Computed values

[EAM (force field)] Zr-Co-Ag compound Zr4CoAg (space group P4/mmm): volume of the unit cell (6 atoms) = 119.2 Å³
[revTPSS] Sc-Pt-Au compound Sc4PtAu3 (space group Im-3m): unit-cell volume = 297.9 Å³, number of atoms in the cell = 16
[vdW-DF-cx] rock salt RbI (space group Fm-3m): cell volume (8 atoms) = 395.5 Å³
[MS-B86bl] Mo-Ir compound MoIr3 (space group Pm-3m): unit cell volume = 56.88 Å³, number of atoms in the cell = 4, volume per atom = 14.22 Å³
[PET-OMat-S (machine-learned potential)] Ru-Co-Al compound Ru2CoAl2 (space group I4/mmm): unit-cell volume = 134.7 Å³, number of atoms in the cell = 10
[r2SCAN] Ta-W-Mo compound TaW4Mo (space group P21/m): cell volume V = 193.8 Å³, number of atoms in the cell = 12
[LDA] HfTe2 (space group C2/m): unit cell volume (Z = 2) = 167.3 Å³
[r2SCAN+D3(BJ)] Mg2SeTe (space group R3m): conventional cell volume (hexagonal axes, 12 atoms) = 352.4 Å³
[PBEsol] LiNa2PSe4 (space group I-4): cell volume = 386.3 Å³, number of atoms in the cell = 16
[r2SCAN] Ni-Cu-Sn compound NiCu2Sn4 (space group C2/m): unit cell volume (Z = 2) = 265.1 Å³
[PBEsol] KYPdO3 (potassium yttrium palladium oxide) (space group Imm2): unit cell volume (12 atoms) = 164.0 Å³
[HSE06] Sc-Ru-Ir compound Sc6RuIr4 (space group Immm): unit cell volume = 389.7 Å³, number of atoms in the cell = 22, volume per atom = 17.71 Å³
[r2SCAN] Nd4Al2O9 (neodymium aluminum oxide) (space group P21/c): conventional cell volume = 906.0 Å³, number of atoms in the cell = 60, volume per atom = 15.10 Å³
[r2SCAN] Sm2Pt3Ge5 (space group Ibam): unit-cell volume = 755.6 Å³, number of formula units Z = 4
[r2SCAN+D4] C5H7S2Cl (space group Pnma): cell volume V = 693.0 Å³, number of formula units Z = 4, volume per atom = 11.55 Å³
[HSE03] AlTlSb2 (aluminum thallium antimonide) (space group I-42d): cell volume V (16 atoms) = 527.8 Å³
[r2SCAN+D3(BJ)-ATM] 1T-TiTe2 (space group P-3m1): unit-cell volume (Z = 1) = 81.83 Å³
[r2SCAN] Cs2HgTa2O7 (cesium mercury tantalum oxide) (space group Imm2): volume of the conventional unit cell (Z = 2) = 391.4 Å³, volume per atom = 16.31 Å³
[r2SCAN] Pd-Al compound PdAl5 (space group I4/mcm): conventional cell volume = 403.3 Å³, number of atoms in the cell = 24
[SevenNet-0 (machine-learned potential)] MgCd4HgSeS5 (space group Cm): volume of the unit cell = 636.1 Å³, number of formula units Z = 2, volume per atom = 26.50 Å³
[MACE-MPA-0 (machine-learned potential)] Sr3Hf2ZrO9 (strontium hafnium zirconium oxide) (space group P4/mmm): cell volume (15 atoms) = 215.9 Å³, volume per atom = 14.39 Å³
[r2SCAN] Al-In compound AlIn (space group Pmma): conventional cell volume = 85.28 Å³, number of formula units Z = 2, volume per atom = 21.32 Å³
[HSE06] SnHgCu2Se2S2 (space group C2): unit cell volume (16 atoms) = 371.0 Å³
[r2SCAN+rVV10] Cs-Li-Sn compound CsLiSn2 (space group R-3m): unit-cell volume (hexagonal axes) = 414.7 Å³, number of formula units Z = 3